Simulation summary

We ran PBEsol+DMFT on YCr2Si2 [I4/mmm] (-1% biaxial strain in the (001) plane) and found that its Sommerfeld parameter γ is 42.475 mJ/(mol K²).
We ran PBEsol+DMFT on PdNi3 (110) [P4/mmm] (3.6 Å film) and found that its Sommerfeld parameter γ is 149.96 mJ/(mol K²).
We ran DFT-r2SCAN on Ba2Mg4In3Al [P-4m2] and found that its ΔE_hull is 58 meV/atom, its cohesive energy is 2.48 eV atom⁻¹, its DOS at the Fermi level is 0.54 per eV per atom, its bare electronic specific heat coefficient γ is 12.7 mJ/(mol K²) and its ρ is 4.21 g/cm3.
When Hf2InP [R3m] is calculated with DFT-r2SCAN, the ΔE_hull is 60 meV/atom, the cohesive energy is 5.45 eV atom⁻¹, the DOS at the Fermi level is 0.41 per eV per atom, the bare electronic specific heat coefficient γ is 3.88 mJ/(mol K²), the ρ is 10.12 g/cm3 and the spin-orbit-corrected formation energy per atom is -0.827 eV atom⁻¹.